α-Ta2C in P-3m1, no. 164, 9 GPa / r2SCAN meta-GGA / N(E) within ~0.2 eV of E_F: 0.213 states/eV per atom / mean Fermi speed: 5.034 10⁵ m/s / directionally averaged bare plasma frequency: 3.920 eV / in-plane Drude plasma frequency: 3.782 eV / directionally averaged resistivity–mean free path product: 21.72 10⁻¹⁶ Ω m² / ρ_0λ within the basal plane: 23.23 10⁻¹⁶ Ω m²
Na4SrAs2 in R-3m / r²SCAN+rVV10 with independent particles and r²SCAN+rVV10's gap / high-frequency dielectric constant ε_∞ in the independent-particle approximation: 7.77 / polarization-dependent absorption edge shift: 0.08 eV